First-principles data

At the r2SCAN level, B1 Be1 O4 Ti1 (Pnma) shows a unit cell volume of 229.6 Å³ and a number of atoms in the cell of 28. According to LDA, CuAu-ordered InGaSb2 (P-4m2) has a unit cell volume of 121.4 Å³ and a number of atoms in the cell of 4. At the r2SCAN level, Fe6 Mn1 Si1 (Pm-3) shows a unit cell volume of 94.64 Å³, a number of atoms in the cell of 8 and a volume per atom of 11.83 Å³. According to r2SCAN, Ag1 Pt1 Ti4 (P4/mmm) has a unit cell volume of 99.56 Å³ and a number of atoms in the cell of 6.